First-principles data

Co₂In₂Si₃ (space group P3m1, #156)
functional: r2SCAN
total magnetic moment: 0.00 μB per formula unit

CuIn₂GeO₆ (space group P2₁/c, #14)
functional: r²SCAN+rVV10
total magnetic moment: 0.00 μB per formula unit